DFT results

We ran HSE06 on LiZnHB₂O₅ [P1] and found that its volume of the conventional unit cell (Z = 1) is 95.50 Å³.